Crystal	Space group	Case	Functional	Volume [Å³ per atom]
Au2Cu3AgIn2	C222	-	SevenNet-l3i5 (machine-learned potential)	16.8
Ta3MoAs4	C2	-	HSE06	16.8
Cs2SeBr2F4	I4/mmm	-	r2SCAN+rVV10	24.0
NbPd	Pmma	-	HISS	15.9
Co8Pd3	C2/m	-	SevenNet-0 (machine-learned potential)	12.3
Zr3VSb2As2	P-6m2	-	r2SCAN	21.5
skutterudite Co2Ge3S3	R-3	-	r2SCAN	16.0
YInCO	R-3m	-	PBEsol	15.4
NaLaNiCuAs2	P-6m2	under biaxial strain of +0.8% in the (0001) plane	PBEsol	20.0
Fe2Ni2PdPt2	C2/m	-	r2SCAN	13.2
Na2Sc2USe6	C2/m	-	r2SCAN+rVV10	25.6
ordered Mg0.25Cd0.25Zn0.5Te	P3m1	-	PBEsol	30.8